formula  symmetry  case  theory  result
zirconium carbide (Zr3C2)  P-3m1  -0.75% (11-20) biaxial strain  r2SCAN meta-GGA  lowest optical-branch frequency at the BZ center (negative for an imaginary mode) 121.1 cm⁻¹
In2BNAs2  Cm  on the lattice of In2BNP2  DFT (PBEsol)  lowest optical-branch frequency at the BZ center (negative for an imaginary mode) 27.93 cm⁻¹
MgZrRhCu intermetallic  F-43m  -  DFT (PBEsol)  lowest optical-branch frequency at the BZ center (negative for an imaginary mode) 111.1 cm⁻¹; total EPC strength λ 0.710; 300 K electron mean free path 2.852 nm
silver bismuth telluride (Ag3BiTe4)  C2/m  -  PET-OMAD-S (machine-learned potential)  lowest optical-branch frequency at the BZ center (negative for an imaginary mode) 19.03 cm⁻¹
rhodium bismuth selenide (RhBiSe)  P213  -  r2SCAN meta-GGA  lowest optical-branch frequency at the BZ center (negative for an imaginary mode) 78.71 cm⁻¹; direction-averaged lattice contribution to the thermal conductivity at 300 K 10.48 W m-1 K-1; average κL at 300 K (isotopically pure) 10.64 W m-1 K-1
VBi2SbO8  I-4  at 10 GPa  DFT (PBEsol)  lowest optical-branch frequency at the BZ center (negative for an imaginary mode) 50.80 cm⁻¹; average electronic part of the relative permittivity 6.894; direction-averaged n(0) 2.626; birefringence (ne − no) -0.100
V2Co3 intermetallic  I4/mmm  at 16 GPa  r2SCAN meta-GGA  lowest optical-branch frequency at the BZ center (negative for an imaginary mode) 117.8 cm⁻¹
Cu2GaAl3 intermetallic  P-4m2  -  HSE06 hybrid DFT  lowest optical-branch frequency at the BZ center (negative for an imaginary mode) 130.7 cm⁻¹
BiCs2OF5  I4mm  -  r2SCAN meta-GGA  lowest optical-branch frequency at the BZ center (negative for an imaginary mode) 40.74 cm⁻¹; average electronic part of the relative permittivity 2.221; direction-averaged n(0) 1.490; birefringence (ne − no) 0.034
AuMgBi intermetallic  R-3m  -  r2SCAN meta-GGA  lowest optical-branch frequency at the BZ center (negative for an imaginary mode) 34.36 cm⁻¹
chromium silver sulfide (CrAg3S4)  P-43m  -  DFT (PBEsol)  lowest optical-branch frequency at the BZ center (negative for an imaginary mode) 40.90 cm⁻¹
barium calcium selenide (Ba3CaSe4)  P4/mmm  -  PET-OMat-S (machine-learned potential)  lowest optical-branch frequency at the BZ center (negative for an imaginary mode) 25.67 cm⁻¹
cesium copper selenide (CsCuSe)  Cmcm  uniaxially strained by +2.4% along [100]  DFT-LDA  lowest optical-branch frequency at the BZ center (negative for an imaginary mode) 20.01 cm⁻¹
FeAu2Cu  P4/mmm  -  EAM (force field)  lowest optical-branch frequency at the BZ center (negative for an imaginary mode) 67.19 cm⁻¹
Mg3SSe2  Immm  -2% (001) biaxial strain  r2SCAN meta-GGA  lowest optical-branch frequency at the BZ center (negative for an imaginary mode) 113.4 cm⁻¹; direction-averaged lattice contribution to the thermal conductivity at 300 K 8.069 W m-1 K-1; average κL at 300 K (isotopically pure) 8.276 W m-1 K-1
NiAs-type NbS  -  uniaxially strained by +1% along [1-100]  DFT (PBEsol)  lowest optical-branch frequency at the BZ center (negative for an imaginary mode) 151.6 cm⁻¹